First-principles data

Formula  Symmetry  Functional  Result
NiPd2Al3 intermetallic  P4/mmm  r²SCAN  unscreened free-carrier plasma energy ħω_p 7.37 eV; smallest principal value of unscreened ħω_p 6.90 eV; lowest plasmon energy 18.08 eV; negative of the ratio of the real to the imaginary part of the permittivity at 633 nm 1.0; solar absorptance αs (opaque) 31 %; visible transmittance T_vis at a film thickness of 10 nm 61 %
Ti2Au8Al intermetallic  Immm  r²SCAN  unscreened free-carrier plasma energy ħω_p 3.56 eV; smallest principal value of unscreened ħω_p 2.23 eV; lowest plasmon energy 11.19 eV; solar absorptance αs (opaque) 42 %; visible transmittance T_vis at a film thickness of 10 nm 23 %; width of the hyperbolic frequency range 0.00 eV